We ran DFT-r2SCAN on K2Ca(TeO3)2 in R-3m and found that its electron effective mass in the ab plane is 1.4 m0 and its electron effective mass along c is 20 m0.
When RbP4N7 in Pnma is calculated with DFT-r2SCAN, the electron effective mass along c is 0.54 m0, the electron effective mass along a is 1.0 m0 and the me* along b is 1.6 m0.
When Yb(BH4)2 in P4_2/m is calculated with DFT-r2SCAN, the electron effective mass in the ab plane is 0.82 m0 and the electron effective mass along c is 0.49 m0.
When CsTiI2Cl in Cmcm is calculated with r2SCAN+U+rVV10, the me* along b is 8.0 m0, the electron effective mass along c is 9.6 m0 and the electron effective mass along a is 22 m0.
We ran DFT-r2SCAN on CuZnF5 in C2/c and found that its electron m* at 3° relative to the c axis is 1.7 m0, its effective mass of electrons at an angle of 3° to the normal of the (100) plane is 7.9 m0 and its me* along b is 12 m0.
We ran r2SCAN+U on Zn2GaV3O8 in R-3 and found that its electron effective mass in the ab plane is 14 m0.
We ran DFT-r2SCAN on Cs3Rb2ReO6 in C2/m and found that its me* at 4° from the ab-plane normal is 0.84 m0, its effective electron mass at 4° to the a direction is 1.0 m0 and its me* along b is 1.1 m0.
When Ba5As3H in P6_3/mcm is calculated with r2SCAN+rVV10, the electron effective mass in the ab plane is 0.95 m0 and the electron effective mass along c is 0.35 m0.
We ran r2SCAN+rVV10 on C8H16N4O2 in P2_1/c and found that its effective electron mass at 6° to the [101] direction is 0.62 m0, its me* along b is 1.1 m0 and its effective electron mass at 8° to the [10−1] direction is 2.4 m0.
When Ba11Ta6S26 in P1 is calculated with r2SCAN+rVV10, the effective electron mass at 7° to the a direction is 0.45 m0, the electron effective mass me* (7° off the b-axis) is 0.54 m0 and the me* at 2° from the ab-plane normal is 1.2 m0.
We ran DFT-r2SCAN on LiSr2NH2 in Pnma and found that its electron effective mass along a is 0.84 m0, its me* along b is 3.3 m0 and its electron effective mass along c is 32 m0.
When K2La2PaS6 in C2/m is calculated with r2SCAN+rVV10, the effective mass of electrons at an angle of 13° to the normal of the (100) plane is 2.7 m0, the me* along b is 3.1 m0 and the electron m* at 13° relative to the c axis is 4.7 m0.
When TlPbPmBr6 in P-31c is calculated with r2SCAN+rVV10, the electron effective mass in the ab plane is 3.6 m0 and the electron effective mass along c is 1.6 m0.
We ran DFT-r2SCAN on KPdF5 in C2/c and found that its effective mass of electrons at an angle of 10° to the normal of the (100) plane is 0.90 m0, its electron m* at 10° relative to the c axis is 29 m0 and its me* along b is 34 m0.
When Cs3KTl2Br6 in C2/m is calculated with r2SCAN+rVV10, the effective electron mass at 5° to the a direction is 0.54 m0, the me* along b is 0.55 m0 and the me* at 5° from the ab-plane normal is 0.91 m0.
We ran r2SCAN+rVV10 on Rb2Pm2HfSe6 in C2/m and found that its me* along b is 0.36 m0, its effective mass of electrons at an angle of 20° to the normal of the (100) plane is 0.87 m0 and its effective electron mass at 13° to the [10−1] direction is 1.9 m0.
When BaCa(CO3)2 in P321 is calculated with DFT-r2SCAN, the electron effective mass in the ab plane is 1.1 m0 and the electron effective mass along c is 1.0 m0.
When NaZnSbS3 in P2_1/m is calculated with r2SCAN+rVV10, the effective mass of electrons at an angle of 21° to the normal of the (100) plane is 0.42 m0, the me* along b is 0.62 m0 and the effective electron mass at 13° to the [10−1] direction is 1.3 m0.
When SnV3Cl8 in R-3m is calculated with r2SCAN+U+rVV10, the electron effective mass in the ab plane is 3.0 m0.
When Sr(AsF6)(BF4) in Pnma is calculated with DFT-r2SCAN, the me* along b is 1.2 m0, the electron effective mass along c is 1.3 m0 and the electron effective mass along a is 1.4 m0.
When BaLu2CoO5 in Pnma is calculated with r2SCAN+U, the electron effective mass along c is 6.7 m0, the electron effective mass along a is 7.1 m0 and the me* along b is 8.7 m0.
When CeZr2N4 in R-3m is calculated with DFT-r2SCAN, the electron effective mass in the ab plane is 10 m0 and the electron effective mass along c is 31 m0.
When FrAm(PO4)2 in C2/m is calculated with DFT-r2SCAN, the me* along b is 1.8 m0, the effective electron mass at 10° to the a direction is 4.7 m0 and the me* at 10° from the ab-plane normal is 35 m0.
We ran DFT-r2SCAN on K2Sc2HfS6 in C2/m and found that its me* along b is 0.59 m0, its effective electron mass at 2° to the a direction is 0.66 m0 and its me* at 2° from the ab-plane normal is 1.9 m0.